With DFT-HSE06, we obtain for Pt2TiO6 (P2/m) a calculated band gap of 1.6 eV. Calculations on 1T-HfTe2 (P-3m1) with r2SCAN+rVV10 yield an intraband plasma frequency of 1.16 eV, an rms electron group velocity at EF of 3.62 ×10⁵ m/s, a ρ·λ of 147 ×10⁻¹⁶ Ω m², a lowest free-carrier plasma energy of 0.51 eV, a highest plasma frequency ωp in any direction of 1.37 eV and a ρλ product along the best axis of 109 ×10⁻¹⁶ Ω m². With DFT-HSE06, we obtain for the Li_{i}–C_{O} complex in alpha-quartz SiO2 (P3_221) a defect magnetic moment μ in the q = 0 state of 1 Bohr magnetons and a defect magnetic moment μ in the q = -1 state of 0 Bohr magnetons. With r2SCAN+rVV10, we obtain for K2ZnGeTe4 (I-42m) a calculated SOC-corrected minimum direct gap of 0.83 eV. With DFT-r2SCAN, we obtain for Ca2Pd4GaAs3 (P-4m2) an absorption cross section per particle volume (C_abs/V) for a small sphere immersed in water, 400 to 700 nm of 32 μm²/μm³ and an absorption cross section per particle volume (C_abs/V) for a small sphere immersed in water, 700 to 1350 nm of 6.1 μm²/μm³. With r2SCAN+rVV10, we obtain for W5N6 (P63/mcm) a formation enthalpy of -0.6 eV atom⁻¹. With r2SCAN+rVV10, we obtain for Ba3AsN (P6_3/mmc) an EFG tensor eigenvalue Vzz for Ba of -6.90 ×10²¹ V/m², an EFG asymmetry parameter η at the Ba site of 0.53, a magnitude of CQ(Ba) of 39.4 MHz, a highest zero-field quadrupole resonance frequency of the Ba nuclei of 20.6 MHz, an EFG tensor eigenvalue Vzz for As of 2.92 ×10²¹ V/m² and an EFG asymmetry parameter η at the As site of 0.00. With r2SCAN+U, we obtain for Ca3MnO4 (C2/m) a first-neighbor distance r(Mn–O) of 2.30 Å and a first-neighbor distance r(Ca–O) of 2.33 Å.